Calculations on Sc$_2$Sn (P6$_3$/mmc) with DFT-r2SCAN yield an E$_{hull}$ of 32 meV per atom, a cohesive energy per atom of 4.41 eV per atom, a D(E$_F$) of 0.46 per eV per atom, a bare linear specific-heat coefficient γ$_b$ of 3.27 mJ/(mol K²), a calculated density of 5.09 g/cc and an energy of formation including the spin-orbit interaction of -0.640 eV per atom.
Calculations on Y$_6$FeAs$_2$ (Pmc2$_1$) with DFT-r2SCAN yield an E$_{hull}$ of 106 meV per atom, a cohesive energy per atom of 4.61 eV per atom, a D(E$_F$) of 0.48 per eV per atom, a bare linear specific-heat coefficient γ$_b$ of 10.08 mJ/(mol K²) and a calculated density of 5.41 g/cc.
With DFT-r2SCAN, we obtain for Sr$_2$RhCu$_3$Sn$_4$ (P$\bar{4}$m2) an E$_{hull}$ of 47 meV per atom, a cohesive energy per atom of 3.79 eV per atom, a D(E$_F$) of 0.45 per eV per atom, a bare linear specific-heat coefficient γ$_b$ of 10.7 mJ/(mol K²), a calculated density of 7.06 g/cc and an energy of formation including the spin-orbit interaction of -0.415 eV per atom.
Calculations on CrPd9Bi2 (P4/mmm) with DFT-r2SCAN yield an E$_{hull}$ of 10 meV per atom, a cohesive energy per atom of 3.95 eV per atom, a D(E$_F$) of 0.53 per eV per atom, a bare linear specific-heat coefficient γ$_b$ of 15.0 mJ/(mol K²), a calculated density of 12.04 g/cc and an energy of formation including the spin-orbit interaction of -0.165 eV per atom.
With DFT-r2SCAN, we obtain for HfNbAl$_6$ (P4/mmm) an E$_{hull}$ of 13 meV per atom, a cohesive energy per atom of 4.74 eV per atom, a D(E$_F$) of 0.22 per eV per atom, a bare linear specific-heat coefficient γ$_b$ of 4.08 mJ/(mol K²), a calculated density of 5.49 g/cc and an energy of formation including the spin-orbit interaction of -0.447 eV per atom.
Calculations on CrFeAs2 (Pnnm) with DFT-r2SCAN yield an E$_{hull}$ of 45 meV per atom, a cohesive energy per atom of 3.68 eV per atom, a D(E$_F$) of 0.49 per eV per atom, a bare linear specific-heat coefficient γ$_b$ of 4.60 mJ/(mol K²) and a calculated density of 6.66 g/cc.
With DFT-r2SCAN, we obtain for CrMnZn$_2$ (Pm) an E$_{hull}$ of 69 meV per atom, a cohesive energy per atom of 2.44 eV per atom, a D(E$_F$) of 0.40 per eV per atom, a bare linear specific-heat coefficient γ$_b$ of 3.72 mJ/(mol K²) and a calculated density of 7.00 g/cc.
Calculations on CoCr2Te4 (C2/m) with DFT-r2SCAN yield an E$_{hull}$ of 31 meV per atom, a cohesive energy per atom of 3.30 eV per atom, a D(E$_F$) of 0.31 per eV per atom, a bare linear specific-heat coefficient γ$_b$ of 5.04 mJ/(mol K²), a calculated density of 6.89 g/cc and an energy of formation including the spin-orbit interaction of -0.329 eV per atom.